First-principles data

LiPd2Al (space group I4/mmm), (1 1 2)-oriented surface by r²SCAN => surface energy 1.28 J m⁻²